Calculated properties

DFT (PBE) predicts that BiFeO2S in P4mm has a total magnetic moment per formula unit of 0.00 μB.